Simulation summary

We ran Meep, on r2SCAN on Ir₃Ge₂Te (#62) and found that its dense-line contrast of the mask is 94.5 % and its best focus (BF) difference between two pitches on the photomask is 5.4 nm.
We ran Meep, on r2SCAN on perovskite CaOsO₃ and found that its dense-line contrast of the mask is 100 % and its best focus (BF) difference between two pitches on the photomask is 13.0 nm.
When CaPdIn₂ (#63) is calculated with Meep, on r2SCAN+rVV10, the dense-line contrast of the mask is 94.0 % and the best focus (BF) difference between two pitches on the photomask is 11.5 nm.
We ran Meep, on r2SCAN on V₁₂CrSi₃ (#47) and found that its dense-line contrast of the mask is 92.9 % and its best focus (BF) difference between two pitches on the photomask is 10.1 nm.